compound; space group; case; experimental value; theory; result
silver bismuth sulfide (AgBiS2); Pnma; -; AgBiS2 (phase not stated): formation enthalpy -118.6 kJ/mol (298 K, EMF); r²SCAN+D4; enthalpy of formation -0.3 eV atom⁻¹
Nb2VCN2; P-6m2; -; -; DFT-PBEsol; "in-plane ρ_0 × λ (⊥ c) 10.66 10⁻¹⁶ Ω m²; ρλ product along [001] 58.06 10⁻¹⁶ Ω m²; Voigt-Reuss-Hill Poisson ratio ν_VRH 0.245; longitudinal wave speed c_L in a polycrystal 8.740 km/s; transverse sound velocity v_t of the polycrystalline aggregate 5.080 km/s; Θ_D (elastic) 775.7 K"
Cs2SbCl6; Fm-3m; -; -; r²SCAN+rVV10; "calculated density 3.66 g/cm3; decomposition energy ΔE_d (compound minus competing phases) -22 meV/atom; cohesive energy per atom 3.06 eV atom⁻¹; electronic density of states at the Fermi level N(E_F) 0.47 per eV per atom"
orthorhombic Bi2Se3; -; nanosheet, layer count 2; -; PET-OMAD-S+D3(BJ) (machine-learned potential); energy of cleavage 1.0 J/m^2
nickel rhenium oxide (NiRe2O8); C2/m; -; -; r²SCAN+rVV10; atomic volume 14 A^3/atom
Ba2CaBr6; P-62m; -; -; DFT-r2SCAN; atomic volume 31 A^3/atom
BeTiN2; P3m1; -; -; r²SCAN+rVV10; "calculated density 4.01 g/cm3; cohesive energy per atom 6.09 eV atom⁻¹"
YTeCl; Pmmn; -; -; r²SCAN+D4; net magnetic moment μ 0.0 μ_B/atom
Hf2ZrC2N; P3m1; -; -; PET-OMAD-S (machine-learned potential); compression modulus 235 GPa
Cs2Po; P4_2/mnm; -; -; r²SCAN+rVV10; enthalpy of formation -1.0 eV atom⁻¹
RaHfS3; Pm-3m; (211) surface; -; r²SCAN+rVV10; surface ionization potential 6.2 eV
K2MgHfSe4; P2/m; -; -; r²SCAN+rVV10; decomposition energy ΔE_d (compound minus competing phases) 10 meV/atom